Calculated properties

magnesium zinc oxide (MgZn$_{2}$O$_{3}$) (space group #8); PET-OMAD-S (machine-learned potential); conventional cell volume (24 atoms): 284.3 Å³
In$_{2}$AlPSb$_{2}$ (space group #119); r2SCAN; volume of the unit cell (Z = 2): 359.2 Å³
ZnGe(NH3)2S3 (space group R3); HSE06; cell volume (hexagonal axes, Z = 9): 2710 Å³; volume per atom: 23.16 Å³
sodium lanthanum osmium hydride (NaLaOsH$_{6}$) (space group #216); PBEsol; unit cell volume (36 atoms): 383.1 Å³
ZrSe2 (space group P-3m1); PBE+rVV10L; unit cell volume (Z = 1): 76.81 Å³
CTe$_{2}$ (space group #136); rev-vdW-DF2; volume of the unit cell (6 atoms): 217.0 Å³; volume per atom: 36.17 Å³
ThCr2Si2-type Co2SmSi2; r2SCAN; unit cell volume: 149.0 Å³; number of formula units Z: 2
Be2MnF6 (space group C2/c); r²SCAN+U; volume of the unit cell: 427.0 Å³; number of formula units Z: 4; volume per atom: 11.86 Å³
ordered Zr$_{0.5}$Ti$_{0.5}$O$_{2}$ (space group #4); PBE; unit cell volume: 132.3 Å³; number of atoms in the cell: 12
Pb3Hg2Te5 (space group C2/m); vdW-DF-cx; unit cell volume (Z = 2): 629.4 Å³
La2InTe (space group Pmmm); SCAN+rVV10; cell volume (Z = 1): 137.8 Å³
Li$_{2}$BC$_{2}$ (space group #139); SevenNet-l3i5 (machine-learned potential); unit cell volume (10 atoms): 85.93 Å³; volume per atom: 8.593 Å³
rock-salt KCl; PBEsol; unit-cell volume (Z = 4): 240.3 Å³
barium lanthanum gallium oxide (BaLaGaO$_{4}$) (space group #107); r2SCAN; cell volume (14 atoms): 198.2 Å³; volume per atom: 14.16 Å³
Ag2ZnGeS2Se2 (space group Fmm2); PBEsol; unit cell volume: 719.7 Å³; number of formula units Z: 4
zirconium niobium antimonide (Zr$_{2}$NbSb) (space group #123); PET-OMat-S (machine-learned potential); cell volume: 85.02 Å³; number of atoms in the cell: 4